formula	functional	remark	harmonic vibrational heat capacity per unit mass at 500 K [J/(g K)]	harmonic vibrational heat capacity per unit mass at 600 K [J/(g K)]
a-Fe68B25Sc7	r²SCAN	a learned potential made the glass	0.532	0.543